DFT results

crystal & symmetry & functional & bulk elastic modulus [GPa] \\
\hline
Ba2CdO3 & I4/mmm & DFT-r2SCAN & 65 \\